With GGA-PBEsol, we obtain for intermetallic Ca$_{2}$AuZn$_{6}$ (P$\bar{3}$m1, No. 164) a cell volume V (Z = 1) of 161.8 Å³ and a volume per atom of 17.98 Å³.

With r²SCAN, we obtain for Li$_{2}$TlAsS$_{4}$ (I$\bar{4}$2m, No. 121) a cell volume V of 362.8 Å³ and a number of formula units Z of 2.

With r²SCAN, we obtain for intermetallic RuPdZnGa (Pmmm, No. 47) a cell volume V of 54.76 Å³ and a number of formula units Z of 1.

With r²SCAN, we obtain for In$_{3}$AlO$_{6}$ (indium aluminum oxide) (R3, No. 146) a cell volume V (hexagonal axes) of 345.8 Å³ and a number of atoms in the cell of 30.

With GGA-PBE, we obtain for Er$_{3}$Co$_{2}$Si$_{3}$ (erbium cobalt silicide) (Cmcm, No. 63) a cell volume V of 566.7 Å³ and a number of formula units Z of 4.

With GGA-PBEsol, we obtain for AlGa3Te6 (P1) a cell volume V of 308.2 Å³, a number of formula units Z of 1 and a volume per atom of 30.82 Å³.

With vdW-DF2, we obtain for RuCu$_{2}$O$_{5}$ (ruthenium copper oxide) (I4mm, No. 107) a cell volume V (Z = 2) of 274.5 Å³.

With r²SCAN, we obtain for Na2Cu4S3 (C2/m) a cell volume V (Z = 4) of 587.9 Å³.

With r²SCAN, we obtain for intermetallic Y$_{4}$AgHg$_{3}$ (Im$\bar{3}$m, No. 229) a cell volume V of 400.3 Å³ and a number of formula units Z of 2.

Calculations on half-Heusler LiZnAs (F-43m) with r2SCAN+rVV10 yield a cell volume V of 204.5 Å³ and a number of formula units Z of 4.

Calculations on InGaSe$_{2}$ (indium gallium selenide) (P3m1, No. 156) with LDA yield a cell volume V of 417.1 Å³ and a number of formula units Z of 4.

Calculations on double perovskite WMnCa2O6 with r2SCAN+rVV10 yield a cell volume V (20 atoms) of 236.0 Å³.